Calculated properties

Formula; Symmetry; Case; Functional; Remark; Result
Pd6AlSn2; P-62m; -; r²SCAN; -; "modulus of rigidity 34.9 GPa; modulus of elasticity 96.9 GPa; Poisson's ratio 0.39; crystal density 10.3 g/cc; bulk modulus under hydrostatic loading 133 GPa; universal elastic anisotropy index 3.9"
C2/m NbSb2(10-1) on I41/amd SrCu2O2(100); -; -; r2SCAN+rVV10; this method failed a lab check: work of separation; work of separation 0.83 J m⁻²
Li2 S2 Se1 U1; C2/m; -; r²SCAN; -; "mean atoms-in-molecules (AIM) basin volume for Li 4.0 Å³; mean atoms-in-molecules (AIM) basin volume for U 19.5 Å³; mean atoms-in-molecules (AIM) basin volume for Se 35.7 Å³; mean atoms-in-molecules (AIM) basin volume for S 31.8 Å³"
W7Mo intermetallic; R-3m; dilute limit of Zr doping; r²SCAN; -; "solution energy of Zr 0.13 eV; solution enthalpy ΔH_sol of Zr at the solid solubility limit 0.53 eV; change in supercell volume due to one Zr atom 4.6 Å³"
CsCaTiBr6; C2; -; r2SCAN+U+rVV10; -; "300 K effective density of valence-band states NV 1.9e+20 per cm³; spacing between the uppermost valence band and the next one of like spin 1.13 eV; energy distance to the opposite-spin VBM 1.18 eV"
F5 K1 Rb1 Sb1; Cmcm; -; HSE; -; formation enthalpy -2.70 eV/atom
Be8 S3 Se7 Zn2; P2; -; G0W0 with spin-orbit coupling; -; calculated band gap 4.09 eV
BaCo2In3 intermetallic; Cmcm; -; r²SCAN; -; B0 61 GPa
Mg(OH)F; Pnma; -; G0W0@r2SCAN; a lower bound; hot-electron lifetime 15 eV above the conduction band edge (G0W0) 32.91 fs
Cd1 Cu2 S2 Se2 Si1; Fmm2; -; r²SCAN; -; "elastic modulus c44 36.5 GPa; elastic modulus c55 38.7 GPa; elastic modulus c66 17.5 GPa"
RhGa12Al6 intermetallic; P-1; -; r²SCAN; -; DOS(EF) 0.31 per eV per atom
F2 I2 Rb2 Sr1; I4/mmm; cell parameters taken from Rb2CaF2I2; r²SCAN; -; "reciprocal of the direction-averaged inverse hole effective mass 1.031 mₑ; modulus of rigidity (Hill average) 16.78 GPa; Young's modulus (Voigt–Reuss–Hill average) 42.42 GPa; C11 75.98 GPa; C12 30.47 GPa"
HfZrO4 (HZO); Pc; interstitial H atom adjacent to a Zr vacancy, atomically ordered alloy; HSE; v_Zr can rearrange into a lower defect; binding energy Eb (EF at midgap, energy released on pairing) 2.30 eV
Fe5Co2Ni; Cmm2; -; r²SCAN; -; net spin moment 2.21 μB/atom
Co2Al3Ni3 intermetallic; Pm; -; PET-OMat-S (machine-learned potential); -; "modulus of rigidity (Hill average) 61.12 GPa; Young's modulus (Voigt–Reuss–Hill average) 162.6 GPa; Voigt-Reuss-Hill Poisson ratio ν_VRH 0.330; polycrystalline longitudinal sound velocity 6.039 km s⁻¹; polycrystalline shear wave velocity 3.040 km s⁻¹; Debye temperature from elastic constants 446.2 K"
As1 F1 Ru1 Sr1; P4/nmm; -; r²SCAN; -; atomic volume 18.3 Å3/atom